Calculated properties

Task: estimate the PET-OMAD-S (machine-learned potential) result for IrPTe [P2₁3].
Answer: lowest optical phonon frequency at Γ (imaginary shown as negative) 101.3 cm⁻¹, average linear thermal expansion coefficient at 300 K 6.092 10⁻⁶/K, mode-averaged Grüneisen parameter at T = 300 K 1.433, isobaric heat capacity C_p at T = 300 K 67.95 J/(mol K) and S_298.15 84.00 J/(mol K)

Task: estimate the r2SCAN result for NbMo3 [P4/mmm].
Answer: lowest optical phonon frequency at Γ (imaginary shown as negative) 144.8 cm⁻¹, average linear thermal expansion coefficient at 300 K 4.987 10⁻⁶/K, linear thermal expansion coefficient perpendicular to the c axis at 300 K 4.636 10⁻⁶/K, α_c at 300 K 5.689 10⁻⁶/K, mode-averaged Grüneisen parameter at T = 300 K 1.548 and isobaric heat capacity C_p at T = 300 K 94.32 J/(mol K)

Q: What does PET-OMAD-S (machine-learned potential) give for Ga₃As₂Sb [P3m1]?
A: The lowest optical phonon frequency at Γ (imaginary shown as negative) is 46.70 cm⁻¹, the average linear thermal expansion coefficient at 300 K is 5.605 10⁻⁶/K, the linear thermal expansion coefficient perpendicular to the c axis at 300 K is 6.545 10⁻⁶/K, the α_c at 300 K is 3.724 10⁻⁶/K, the mode-averaged Grüneisen parameter at T = 300 K is 0.595 and the isobaric heat capacity C_p at T = 300 K is 141.60 J/(mol K).

Task: estimate the PBEsol result for MoGeSi [I4mm].
Answer: lowest optical phonon frequency at Γ (imaginary shown as negative) 202.1 cm⁻¹, average linear thermal expansion coefficient at 300 K 7.849 10⁻⁶/K, linear thermal expansion coefficient perpendicular to the c axis at 300 K 6.931 10⁻⁶/K, α_c at 300 K 9.684 10⁻⁶/K, mode-averaged Grüneisen parameter at T = 300 K 1.763 and isobaric heat capacity C_p at T = 300 K 67.92 J/(mol K)

Q: What does PET-OMAD-S (machine-learned potential) give for ScSe [P-6m2]?
A: The lowest optical phonon frequency at Γ (imaginary shown as negative) is 236.8 cm⁻¹, the average linear thermal expansion coefficient at 300 K is 12.04 10⁻⁶/K, the linear thermal expansion coefficient perpendicular to the c axis at 300 K is 12.98 10⁻⁶/K, the α_c at 300 K is 10.16 10⁻⁶/K, the mode-averaged Grüneisen parameter at T = 300 K is 1.516 and the isobaric heat capacity C_p at T = 300 K is 47.50 J/(mol K).

Task: estimate the PBEsol result for Pt₅Al₃ [Cmmm].
Answer: lowest optical phonon frequency at Γ (imaginary shown as negative) 45.17 cm⁻¹, average linear thermal expansion coefficient at 300 K 10.20 10⁻⁶/K, mode-averaged Grüneisen parameter at T = 300 K 2.567, isobaric heat capacity C_p at T = 300 K 192.24 J/(mol K) and S_298.15 279.92 J/(mol K)

Q: What does r2SCAN give for monoclinic wolframite ScNbO₄?
A: The lowest optical phonon frequency at Γ (imaginary shown as negative) is 140.3 cm⁻¹, the average linear thermal expansion coefficient at 300 K is 3.912 10⁻⁶/K, the mode-averaged Grüneisen parameter at T = 300 K is 0.783, the isobaric heat capacity C_p at T = 300 K is 112.32 J/(mol K) and the S_298.15 is 101.34 J/(mol K).

Task: estimate the PET-OMAD-S (machine-learned potential) result for Al₃AsSb₂ [P3m1].
Answer: lowest optical phonon frequency at Γ (imaginary shown as negative) 45.12 cm⁻¹, average linear thermal expansion coefficient at 300 K 2.549 10⁻⁶/K, linear thermal expansion coefficient perpendicular to the c axis at 300 K 2.936 10⁻⁶/K, α_c at 300 K 1.776 10⁻⁶/K, mode-averaged Grüneisen parameter at T = 300 K 0.299 and isobaric heat capacity C_p at T = 300 K 135.78 J/(mol K)